r²SCAN run on TiFeSb (titanium iron antimonide) (Pnma) finished: energy above hull = 113 meV/atom, cohesive energy = 4.23 eV/atom, states at Fermi level = 0.38 per eV per atom, unenhanced Sommerfeld coefficient = 2.67 mJ/(mol K²), density = 7.31 g/cm³, formation energy with spin-orbit coupling = -0.263 eV/atom
r²SCAN run on Hf2Co3CuAl2 (P3m1) finished: energy above hull = 130 meV/atom, cohesive energy = 5.13 eV/atom, states at Fermi level = 0.53 per eV per atom, unenhanced Sommerfeld coefficient = 10.00 mJ/(mol K²), density = 9.27 g/cm³, formation energy with spin-orbit coupling = -0.382 eV/atom
r²SCAN run on ordered Cs₀.₅Rb₀.₅InPb (P4mm) finished: energy above hull = 8 meV/atom, cohesive energy = 2.29 eV/atom, states at Fermi level = 0.23 per eV per atom, unenhanced Sommerfeld coefficient = 1.59 mJ/(mol K²), density = 6.10 g/cm³, formation energy with spin-orbit coupling = -0.336 eV/atom
r²SCAN+rVV10 run on BiSn₅Te₄ (bismuth tin telluride) (I4/mmm) finished: energy above hull = 28 meV/atom, cohesive energy = 3.19 eV/atom, states at Fermi level = 0.21 per eV per atom, unenhanced Sommerfeld coefficient = 4.9 mJ/(mol K²), density = 6.94 g/cm³, formation energy with spin-orbit coupling = -0.186 eV/atom
r²SCAN run on FeCoSi (P-62m) finished: energy above hull = 109 meV/atom, cohesive energy = 4.97 eV/atom, states at Fermi level = 0.35 per eV per atom, unenhanced Sommerfeld coefficient = 2.43 mJ/(mol K²), density = 6.96 g/cm³
r²SCAN run on Ni₅PtSn₂ intermetallic (I4/mmm) finished: energy above hull = 41 meV/atom, cohesive energy = 4.61 eV/atom, states at Fermi level = 0.43 per eV per atom, unenhanced Sommerfeld coefficient = 8.08 mJ/(mol K²), density = 11.34 g/cm³, formation energy with spin-orbit coupling = -0.172 eV/atom
r²SCAN run on Ba₂MgIn₃Al₄ intermetallic (P-4m2) finished: energy above hull = 46 meV/atom, cohesive energy = 3.08 eV/atom, states at Fermi level = 0.26 per eV per atom, unenhanced Sommerfeld coefficient = 6.0 mJ/(mol K²), density = 4.70 g/cm³
r²SCAN run on LaY₂Sn intermetallic (P4/mmm) finished: energy above hull = 114 meV/atom, cohesive energy = 4.32 eV/atom, states at Fermi level = 0.92 per eV per atom, unenhanced Sommerfeld coefficient = 8.72 mJ/(mol K²), density = 6.06 g/cm³, formation energy with spin-orbit coupling = -0.465 eV/atom
r²SCAN+rVV10 run on Zr2Te2Se (P-3m1) finished: energy above hull = 77 meV/atom, cohesive energy = 5.13 eV/atom, states at Fermi level = 0.33 per eV per atom, unenhanced Sommerfeld coefficient = 3.95 mJ/(mol K²), density = 6.43 g/cm³, formation energy with spin-orbit coupling = -1.190 eV/atom
r²SCAN run on NbAsTe (Immm) finished: energy above hull = 82 meV/atom, cohesive energy = 4.36 eV/atom, states at Fermi level = 0.48 per eV per atom, unenhanced Sommerfeld coefficient = 3.39 mJ/(mol K²), density = 7.65 g/cm³, formation energy with spin-orbit coupling = -0.503 eV/atom
r²SCAN run on Ca₂Au₅Ga₃ intermetallic (P-4m2) finished: energy above hull = 78 meV/atom, cohesive energy = 3.51 eV/atom, states at Fermi level = 0.32 per eV per atom, unenhanced Sommerfeld coefficient = 7.7 mJ/(mol K²), density = 10.34 g/cm³, formation energy with spin-orbit coupling = -0.538 eV/atom
r²SCAN run on Ca3Ni8Pd (R-3m) finished: energy above hull = 0.0 meV/atom, cohesive energy = 4.15 eV/atom, states at Fermi level = 0.61 per eV per atom, unenhanced Sommerfeld coefficient = 17.3 mJ/(mol K²), density = 6.57 g/cm³
r²SCAN run on MgPt₃Si₂ (magnesium platinum silicide) (C2/m) finished: energy above hull = 74 meV/atom, cohesive energy = 5.42 eV/atom, states at Fermi level = 0.28 per eV per atom, unenhanced Sommerfeld coefficient = 4.02 mJ/(mol K²), density = 11.49 g/cm³, formation energy with spin-orbit coupling = -0.710 eV/atom
r²SCAN run on Ti₂In₂N (titanium indium nitride) (R-3m) finished: energy above hull = 35 meV/atom, cohesive energy = 4.72 eV/atom, states at Fermi level = 0.56 per eV per atom, unenhanced Sommerfeld coefficient = 6.65 mJ/(mol K²), density = 6.84 g/cm³
r²SCAN run on Sc₆CSe₅ (C2/m) finished: energy above hull = 0.0 meV/atom, cohesive energy = 5.41 eV/atom, states at Fermi level = 0.56 per eV per atom, unenhanced Sommerfeld coefficient = 15.7 mJ/(mol K²), density = 4.87 g/cm³
r²SCAN+U run on Sr₃Fe₂HfO₉ (strontium iron hafnium oxide) (P-3m1) finished: energy above hull = 29 meV/atom, states at Fermi level = 0.06 per eV per atom, unenhanced Sommerfeld coefficient = 2.0 mJ/(mol K²), density = 6.32 g/cm³, formation energy with spin-orbit coupling = -2.709 eV/atom